Computed values

Compound; Symmetry; Theory; Average distance between Rb and its 14 nearest neighbours [Å]
Rb2PbZn2S4; C2/m; DFT-r2SCAN; 3.707